DFT results

Crystal, Symmetry, Theory, Remark, Excess enthalpy over a mechanical mixture of R-3m MgCdCl2 and R-3m MgZnCl2 [meV/atom]
Mg3ZnCd2Cl6, C2/m, rVV10, doubtful: it includes the strain energy of another functional's geometry, 0.054